Task: estimate the r²SCAN result for the N–Al complex (N$_{\mathrm{O}}$–Al$_{\mathrm{Sc}}$) in C-type Sc$_{2}$O$_{3}$.
Answer: metastable transition level above valence band (+2/+1) 1.46 eV and metastable transition level above valence band (+1/0) 1.02 eV

Q: What does r²SCAN give for Mo$_{3}$N$_{4}$ (P6$_{3}$/m)?
A: The volume is 12.0 Å³/atom.

Task: estimate the r²SCAN result for ZrNb$_{2}$C$_{2}$ (Immm).
Answer: net magnetic moment 0.00 μB/atom

Q: What does r²SCAN give for La$_{3}$Mg$_{4}$Pd$_{4}$ (Immm)?
A: The colour CIELAB (L*) is 78, the colour CIELAB (a*) is 2, the colour CIELAB (b*) is 6 and the colour CIELAB (C*) is 6.

Q: What does r²SCAN+rVV10 and r²SCAN give for BaAgBiS3 (P21/m)?
A: The strongest infrared line is 118 cm-1, the strongest infrared line's intensity is 872 km/mol, the total infrared intensity is 3048 km/mol and the highest polar longitudinal frequency is 270 cm-1.

Q: What does r²SCAN give for Y2Pd3PtIn2 (P3m1)?
A: The elastic constant (C11) is 171 GPa, the elastic constant (C12) is 102 GPa, the elastic constant (C13) is 83.9 GPa, the elastic constant (C33) is 154 GPa, the elastic constant (C44) is 34.4 GPa and the elastic constant (C14) is -0.7 GPa.

Task: estimate the r²SCAN+rVV10 result for Y$_{4}$SnTe$_{2}$S (Imma).
Answer: states at the Fermi level per eV per atom of its element (Y 4d) 0.61, states at the Fermi level per eV per atom of its element (Sn 5s) 0.004, states at the Fermi level per eV per atom of its element (Sn 5p) 0.14, states at the Fermi level per eV per atom of its element (Te 5s) 0.006, states at the Fermi level per eV per atom of its element (Te 5p) 0.083 and states at the Fermi level per eV per atom of its element (S 3p) 0.043

Q: What does r²SCAN give for Zr$_{2}$CuAs (P2$_{1}$/m)?
A: The formation energy is -0.81 eV/atom.

Q: What does r²SCAN+rVV10 give for non-crystalline AlNO (atomic ratio Al:N:O = 42.9:14.3:42.9) (remark: a learned potential made the glass)?
A: The harmonic heat capacity (500 K) is 1.01 J/(g K) and the harmonic heat capacity (600 K) is 1.07 J/(g K).

Q: What does OFR2 give for As on the Si site (site 1 of 2) in Nb$_{2}$IrPdSi$_{2}$ (Pmc2$_{1}$) (1 in 8)?
A: The density of states within about 0.4 eV of the Fermi level is 0.530 states/eV per atom.

Q: What does AM05 give for Ti$_{4}$RuAu (P4/mmm) (remark: doubtful: it includes the strain energy of another functional's geometry)?
A: The formation energy is -0.44 eV/atom.

Task: estimate the r²SCAN result for Mg4Ni5Bi4 (R3m).
Answer: permittivity at 633 nm (ε1) 4.9 and permittivity at 633 nm (ε2) 9.8

Q: What does r²SCAN+rVV10 give for Rb2LiUS4 (P2/m)?
A: The electron density of states mass is 15 m_e, the effective density of conduction states at 300 K is 1.4e+21 per cm³, the distance to the next conduction band of its spin is 0.00 eV, the hole density of states mass is 29 m_e, the effective density of valence states at 300 K is 3.9e+21 per cm³ and the distance to the next valence band of its spin is 0.27 eV.

Q: What does r²SCAN+rVV10 give for ZrVSbO$_{7}$ (P2/c)?
A: The volume is 13.6 Å³/atom.

Task: estimate the HSE06 with spin–orbit coupling result for p-type transport in Ge$_{4}$Te$_{3}$S (P2/c).
Answer: highest power factor over relaxation time (300 K) 30 ×10¹⁰ W/(m K² s), highest power factor over relaxation time (600 K) 78 ×10¹⁰ W/(m K² s) and highest power factor over relaxation time (900 K) 120 ×10¹⁰ W/(m K² s)

Q: What does r²SCAN give for Ru$_{2}$O$_{3}$F$_{3}$ (R$\bar{3}$) (remark: without LO-TO splitting)?
A: The highest zone-center phonon frequency is 786 cm-1.